Simulation summary

compound	symmetry	case	functional	remark	result
Bi₄PbTe₇	P3̄m1, no. 164	CB electrons	HSE06 with spin–orbit coupling	-	Seebeck coefficient at 900 K (doping 1e+20 per cm³) -103 μV/K
P2O5	Fdd2	electrons	r²SCAN with spin–orbit coupling	-	Seebeck coefficient at 300 K (doping 1e+18 per cm³) -416 μV/K; Seebeck coefficient at 300 K (doping 1e+19 per cm³) -224 μV/K; Seebeck coefficient at 300 K (doping 1e+20 per cm³) -75 μV/K
BaSi6ON8	Imm2	holes	r²SCAN with spin–orbit coupling	-	Seebeck coefficient at 600 K (doping 1e+18 per cm³) 785 μV/K; Seebeck coefficient at 600 K (doping 1e+19 per cm³) 587 μV/K; Seebeck coefficient at 600 K (doping 1e+20 per cm³) 390 μV/K; Seebeck coefficient at 600 K (doping 1e+21 per cm³) 201 μV/K
Fr2MoF5	P4/mmm	-	r²SCAN+U	-	energy above hull 0.0 meV/atom; density 5.42 g/cm³; formation energy with spin-orbit coupling -2.928 eV/atom
I-43d Y2C3(100) on Fm-3m BaO(100)	-	-	r²SCAN+rVV10 with HSE06 band edges	this method failed a lab check: a barrier's change between two metals on one substrate	electron barrier 0.0488 eV; hole barrier 3.18 eV
Cu₂Ni	I4/mmm, no. 139	-	optB88-vdW	-	volume 11.5 Å³/atom
In4AlAsSb4	R3m	-	r2SCAN	without LO-TO splitting	top optical phonon 313 cm-1
TiPdNi2Ge2	P4mm	-	PBEsol+DMFT	-	largest lasting moment of a d shell in the paramagnet 0.279 μB; largest instantaneous moment of a d shell 1.639 μB; mass enhancement of the quasiparticles 1.328
Ir₂MgSc₃	P4/mmm, no. 123	-	r2SCAN	-	electrons per atom (filled shells, Sc 3d) 1.9; band centre from the Fermi level (filled shells, Sc 3d) -2.54 eV; electrons per atom (filled shells, Ir 5d) 8.1; band centre from the Fermi level (filled shells, Ir 5d) -3.27 eV
NiSiF₆·6H₂O	R3̄, no. 148	-	r²SCAN+U+rVV10	-	magnetisation 0.11 T
MoMnGaC	P-6m2	-	r2SCAN	-	shear modulus 98.9 GPa; Young's modulus 243 GPa; Poisson ratio 0.23; density 7.82 g/cm³; hydrostatic bulk modulus 148 GPa; universal anisotropy index 0.23
Sn₄Co₄CaGe₂	I4̄2m, no. 121	-	r2SCAN	-	quadrupole coupling size (Co) 45.7 MHz; highest NQR line (Co) 9.78 MHz; field gradient Vzz (Sn) -25.3 ×10²¹ V/m²; field gradient's asymmetry (Sn) 0.21; field gradient Vzz (Ge) 16.0 ×10²¹ V/m²; field gradient's asymmetry (Ge) 0.30
Ni2RhPd	P4/mmm	-	r²SCAN with spin–orbit coupling	-	spin magnetisation 0.71 T
orthorhombic Cs₂Se₃ (010)/cubic MgS (100), lattice match 2	-	-	r²SCAN+rVV10	-	work of separation 0.328 J/m²; shortest distance across 2.85 Å; interface dipole -1.78 eV
AlBeY₂BO₇	P2₁, no. 4	-	r2SCAN	-	field gradient Vzz (Be) -0.30 ×10²¹ V/m²; field gradient's asymmetry (Be) 0.15; quadrupole coupling size (Be) 0.381 MHz; highest NQR line (Be) 0.191 MHz; field gradient Vzz (Al) 1.03 ×10²¹ V/m²; field gradient's asymmetry (Al) 0.56
MgZr2C	P63/mmc	-	r2SCAN	-	reflectance (450 nm) 40 %; reflectance (550 nm) 36 %; reflectance (633 nm) 47 %; reflectance (650 nm) 50 %
Ga4AlN2As3	R3m	-1% uniaxial strain along [1-100]	r2SCAN	-	calculated band gap 0.00 eV
Al₁₀Mn₂Sc	Cmcm, no. 63	-	r2SCAN	metallic, and in good metals electrons carry most of the heat	bulk over shear modulus 1.58; longitudinal sound speed 7.02 km/s; transverse sound speed 4.11 km/s; mean sound speed 4.56 km/s; Debye temperature 542 K; minimum lattice thermal conductivity 1.4 W/(m K)
NbIn₃S₆	R3̄m, no. 166	-	r²SCAN+rVV10	the magnetic order is undecided	net moment 0.11 μB/atom
Nb₇BaO₉	P4/mmm, no. 123	-	r2SCAN	-	absorption of a small sphere in water (400 to 700 nm) 19 μm²/μm³; absorption of a small sphere in water (700 to 1350 nm) 6.2 μm²/μm³
ZnRh₂Sr₂	Immm, no. 71	-	r2SCAN	-	bulk modulus 67 GPa
InNbTe₂O₈	Pca2₁, no. 29	at 600 kelvin	r2SCAN	-	median speed (heat carriers along the best direction) 1.7 km/s; median lifetime (heat carriers along the best direction) 1.0 ps
PaCe₃Rb₄S₈	R3̄m, no. 166	-	r²SCAN+rVV10	-	states at the Fermi level per eV per atom of its element (Ce 5d) 0.61; states at the Fermi level per eV per atom of its element (Ce 4f) 0.86; states at the Fermi level per eV per atom of its element (Pa 6d) 0.54; states at the Fermi level per eV per atom of its element (Pa 5f) 2.14; states at the Fermi level per eV per atom of its element (S 3p) 0.037
CuMg2GaSe4	I-42m	Zn on Ga's site	r²SCAN with HSE06 band edges	further charges may be stable	zero phonon line (electron capture at charge 0) 1.68 eV; relaxation energy (electron capture at charge 0) 0.12 eV; emission peak if radiative (electron capture at charge 0) 1.56 eV; emission width at 300 K (electron capture at charge 0) 0.19 eV
Zn₄Ag	Immm, no. 71	-	r2SCAN	-	absorption of a small sphere in water (400 to 700 nm) 8.4 μm²/μm³; absorption of a small sphere in water (700 to 1350 nm) 1.6 μm²/μm³
C₇H₆Cl₂N₄	P2₁/c, no. 14	nitrogen monovacancy, Wyckoff position 4e at (0.23, 0.74, 0.64), chemical potentials fixed by the host's decomposition products	r²SCAN+rVV10 with HSE06 band edges	-	formation energy with Fermi level in mid gap 0.60 eV
V2C	P-3m1	-	r2SCAN	-	thermal expansion at 300 K (a) 5.8 ppm/K; thermal expansion at 300 K (b) 5.8 ppm/K; thermal expansion at 300 K (c) 4.5 ppm/K
KCrMo2O8	P-3m1	-	r²SCAN+U	-	mean electron mass 2.30 m_e
zinc telluride (ZnTe)	P6₄22, no. 181	biaxial ε∥ = -2.4%, (112̄0) plane	r2SCAN	-	lowest optical phonon at the zone centre (negative if imaginary) 50.39 cm⁻¹
AuTaS2	P63/mmc	-	r2SCAN	-	plasma frequency 1.20 eV; rms Fermi velocity 3.25 ×10⁵ m/s; resistivity times mean free path 119 ×10⁻¹⁶ Ω m²; lowest plasma frequency 1.16 eV; highest plasma frequency 1.22 eV; resistivity times mean free path along best axis 105 ×10⁻¹⁶ Ω m²
glassy Si₀.₅₈Y₀.₂₉Ta₀.₁₃O₁.₅₉N₀.₂₂	-	-	a learned potential	-	density 4.043 g/cm³; number density 72.719 atoms/nm³; mean coordination of the cations 4.915
TiGe	Cmcm	-	r2SCAN	-	elastic constant (C44) 45.5 GPa; elastic constant (C55) 140 GPa; elastic constant (C66) 52.8 GPa